Simulation summary

tetragonal Mo$_3$Ta$_2$ in No. 139 by r2SCAN -> unit cell volume (10 atoms) 164.8 Å³
SiP in C2/m by rVV10 -> unit-cell volume 502.6 Å³, number of atoms in the cell 24
triclinic Li$_2$Ni$_3$O$_8$Ru in No. 2 by r²SCAN+U -> volume of the conventional unit cell (14 atoms) 139.6 Å³, volume per atom 9.970 Å³
BeRh2O4 in Pnma by r²SCANh -> unit cell volume (28 atoms) 268.0 Å³, volume per atom 9.570 Å³